DFT results

crystal, space group, functional, remark, result
Hg4Zn2Se3Te3, Pm, PET-OMAD-S (machine-learned potential), -, unit-cell volume (12 atoms) 351.4 Å³
Hf2SeS3, Pm, rVV10, -, unit-cell volume (12 atoms) 285.8 Å³; volume per atom 23.81 Å³
Na4PtPdC4, P-3m1, PET-OMat-S (machine-learned potential), -, unit-cell volume 186.1 Å³; number of formula units Z 1
AuZn2Ag, P4/mmm, SCAN, -, unit-cell volume (4 atoms) 60.72 Å³; volume per atom 15.18 Å³
Mg3ZnO4, R-3m, r2SCAN, -, unit-cell volume (hexagonal axes) 224.8 Å³; number of atoms in the cell 24
Tl2Zn3N2Te, P6/mmm, MACE-MPA-0 (machine-learned potential), -, unit-cell volume 202.7 Å³; number of formula units Z 1
K3NaGa4O8, P21/c, r2SCAN, -, unit-cell volume (64 atoms) 920.3 Å³
CuAl2Sn2P5, P-4, r²SCAN+rVV10, -, unit-cell volume 1723 Å³; number of formula units Z 8
Cr2NiAg, P4/mmm, LDA, -, unit-cell volume 48.50 Å³; number of atoms in the cell 4
ZrTiMoPd, F-43m, r²SCAN+D3(BJ)-ATM, -, unit-cell volume (16 atoms) 267.6 Å³; volume per atom 16.72 Å³
RbAsCl6, R-3m, r²SCAN+rVV10, -, "unit-cell volume (hexagonal axes, Z = 3) 636.7 Å³"
Ta2Ni3Rh, Amm2, HISS, -, unit-cell volume 160.3 Å³; number of atoms in the cell 12
NbSSe, P-3m1, GFN1-xTB (tight binding), doubtful: it relaxed to a cell whose proportions differ from the given one's by over 8%, unit-cell volume (Z = 2) 99.33 Å³
TlFeSe2, C2/m, MACE-MPA-0 (machine-learned potential), not the ground state, unit-cell volume 408.6 Å³; number of atoms in the cell 16
strontium oxide, P42/mnm, PBEsol, -, unit-cell volume (8 atoms) 178.0 Å³
Ti2AgAl5, P2, PBEsol, -, unit-cell volume (8 atoms) 129.0 Å³